crystal; space group; functional; weighted hole mobility, the mobility times the density-of-states mass to the power 3/2 [cm²/(V s)]; hole mobility in the basal plane, where the crystal is tetragonal, trigonal or hexagonal [cm²/(V s)]
CsErS2; R-3m; PBEsol, with HSE06's band energies; 36; 21